Calculated properties

GGA-PBEsol run on Au2CuGa (Fm-3m) finished: volume of the conventional unit cell = 241.2 Å³, number of atoms in the cell = 16
r2SCAN+D3(BJ) run on Bi2S3 (R-3m) finished: conventional cell volume (hexagonal axes, 15 atoms) = 391.6 Å³, volume per atom = 26.11 Å³
MACE-MPA-0 (machine-learned potential) run on Ir2MnPt (Pmmm) finished: volume of the unit cell (4 atoms) = 57.36 Å³, volume per atom = 14.34 Å³
optB88-vdW run on Ga2O3 (R3m) finished: cell volume V (hexagonal axes, 15 atoms) = 161.1 Å³
GGA-PBEsol run on SrAg4BaO4 (C2) (remark: doubtful: it relaxed to a cell whose proportions differ from the given one's by over 8%) finished: unit cell volume = 343.4 Å³, number of formula units Z = 2, volume per atom = 17.17 Å³
PET-OMat-S (machine-learned potential) run on zinc-blende GaSb (F-43m) finished: unit cell volume = 240.2 Å³, number of atoms in the cell = 8
revTPSS run on NbSe3 (P21/m) finished: conventional cell volume (24 atoms) = 526.6 Å³
N12 run on AlCuGaNi (F-43m) finished: unit-cell volume = 195.4 Å³, number of formula units Z = 4